Computed values

According to r2SCAN+rVV10, C₆H₂O₂N₂Cl₂ (space group P1̄) has a shear modulus of 6.9 GPa, a Young's modulus of 17.7 GPa, a Poisson ratio of 0.28, a density of 1.89 g/cm³, a hydrostatic bulk modulus of 12.6 GPa and a universal anisotropy index of 3.9.
At the r2SCAN level, the tantalum iron boride Ta₇Fe₃B₈ (space group P6/mmm) shows a shear modulus of 201 GPa, a Young's modulus of 487 GPa, a Poisson ratio of 0.21, a density of 12.9 g/cm³, a hydrostatic bulk modulus of 281 GPa and a universal anisotropy index of 0.23.
According to r2SCAN, the calcium tin nitride Ca₇Sn₃N₂ (space group Cmmm) has a shear modulus of 41.7 GPa, a Young's modulus of 98.4 GPa, a Poisson ratio of 0.18, a density of 3.83 g/cm³, a hydrostatic bulk modulus of 51.2 GPa and a universal anisotropy index of 0.08.
At the r2SCAN level, ZrCu₂TeSeS (space group C2/m) shows a shear modulus of 20.6 GPa, a Young's modulus of 53.5 GPa, a Poisson ratio of 0.30, a density of 5.52 g/cm³, a hydrostatic bulk modulus of 38.8 GPa and a universal anisotropy index of 0.87.